DFT results

[r2SCAN+SOC] monoclinic Cu4SnSiS6 [Cm]: conventional cell volume = 448.9 Å³, number of formula units Z = 2
[LAK] tetragonal CaRuNiSi2 [I-4m2]: unit-cell volume (10 atoms) = 162.2 Å³
[rVV10] trigonal H2AsPZrO6 [P3m1]: unit cell volume = 145.9 Å³, number of formula units Z = 1
[PET-OMat-S (machine-learned potential)] zinc-blende InAs [F-43m]: volume of the conventional unit cell = 237.4 Å³, number of atoms in the cell = 8
[r2SCAN+rVV10] orthorhombic strontium arsenide (Sr3As2) [Immm]: unit-cell volume (10 atoms) = 398.2 Å³
[DFT (PBEsol)] tetragonal SrCdSbF [P4/nmm]: volume of the unit cell (Z = 2) = 183.1 Å³, volume per atom = 22.89 Å³
[DFT-LDA] tetragonal CdHg2ZnTe4 [P-4m2]: unit cell volume = 256.6 Å³, number of formula units Z = 1
[r2SCAN meta-GGA] monoclinic CaYFeNbO6 [P21]: volume of the unit cell = 237.6 Å³, number of atoms in the cell = 20
[r2SCAN+rVV10] orthorhombic PtHgZn [Pmmm]: volume of the unit cell = 58.08 Å³, number of formula units Z = 1
[WC] trigonal NaLiTiF6 [P312]: unit cell volume (Z = 1) = 105.5 Å³
[SevenNet-0 (machine-learned potential)] BaZrS3 [P63/mmc]: cell volume V (Z = 2) = 260.1 Å³
[r2SCAN meta-GGA] rhombohedral niobium (Nb) [R-3m]: unit cell volume (hexagonal axes, 3 atoms) = 54.07 Å³
[MACE-MPA-0 (machine-learned potential)] cubic PrFe2 [Fd-3m]: cell volume V (Z = 8) = 419.3 Å³
[r2SCAN meta-GGA] YTcN3 [R3c]: unit-cell volume (hexagonal axes, 30 atoms) = 359.1 Å³, volume per atom = 11.97 Å³
[rVV10] C14H14I2N2OZn [P-1]: unit cell volume = 833.2 Å³, number of atoms in the cell = 68
[SevenNet-l3i5+D3(BJ) (machine-learned potential)] Hf2Se3S [P-3m1]: unit cell volume = 286.4 Å³, number of formula units Z = 2
[DFT (PBE)] Co3S4 [Fd-3m]: unit cell volume (56 atoms) = 801.7 Å³
[r2SCAN meta-GGA] VNi15Al4 [R-3m]: unit cell volume (hexagonal axes) = 654.6 Å³, number of atoms in the cell = 60
[TPSSh] monoclinic Hg2Zn2S3Se [Cm]: unit cell volume = 380.8 Å³, number of formula units Z = 2, volume per atom = 23.80 Å³
[r2SCAN+rVV10] Ra6Pt2TlBi [Pmn21]: volume of the conventional unit cell (20 atoms) = 894.8 Å³
[r2SCAN meta-GGA] monoclinic Hg3Se2S [Cm]: cell volume (12 atoms) = 340.2 Å³, volume per atom = 28.35 Å³
[DFT (PBEsol)] AlAsSiO [P4/nmm]: cell volume V = 128.8 Å³, number of atoms in the cell = 8, volume per atom = 16.10 Å³
[HSE06 hybrid DFT] orthorhombic Ga2AlN3 [Imm2]: volume of the unit cell = 132.5 Å³, number of atoms in the cell = 12
[r2SCAN meta-GGA] Mo2CrSi6 [Fmmm]: unit-cell volume = 462.2 Å³, number of formula units Z = 4